Computed values

DFT-r2SCAN gives VZr3N4 (#65) a net magnetic moment of 0.22 μB per formula unit.
r²SCAN+rVV10 predicts that rubidium tantalate (#160) has a net magnetic moment of 0.00 μB per formula unit.
optB88-vdW predicts that Fe3IrN (#221) has a net magnetic moment of 7.32 μB per formula unit.
DFT-r2SCAN gives ZrNb3 (#225) a net magnetic moment of 0.00 μB per formula unit.
r²SCAN+D4 gives Sc4Se3SCl4 (#156) a net magnetic moment of 0.00 μB per formula unit.
DFT-PBEsol predicts that La2FeScSe6 (#225) (remark: doubtful; another spin order may be lower) has a net magnetic moment of 0.95 μB per formula unit.
r²SCAN+rVV10 gives thallium cyanamide (#164) a net magnetic moment of 0.00 μB per formula unit.
DFT-r2SCAN gives YCo3Si (#166) a net magnetic moment of 0.77 μB per formula unit.
DFT-r2SCAN gives Na2LuZn3Ge3 (#156) a net magnetic moment of 0.00 μB per formula unit.
DFT-HSE06 predicts that Ba2CuInS4 (#82) has a net magnetic moment of 0.00 μB per formula unit.
DFT-r2SCAN predicts that Cu5O4F (#4) has a net magnetic moment of 0.00 μB per formula unit.
DFT-r2SCAN predicts that NaCu2AmF8 (#97) has a net magnetic moment of 4.00 μB per formula unit.